{"compound": "KMgMoCl6", "space_group": "P-31c", "method": "r2SCAN + spin-orbit coupling", "molybdenum orbital moment m_orb for S ∥ c [μB]": -0.055, "orbital magnetic moment of molybdenum with spins along [1 −1 0] [μB]": -0.056}
{"compound": "CoGaRh2", "space_group": "P4/mmm", "method": "r2SCAN + spin-orbit coupling", "cobalt orbital moment m_orb for S ∥ c [μB]": 0.061, "m_L(Co) with spins along the a direction [μB]": 0.072}
{"compound": "Hf4N4V", "space_group": "I4/m", "method": "r2SCAN + spin-orbit coupling", "vanadium orbital moment m_orb for S ∥ c [μB]": -0.028}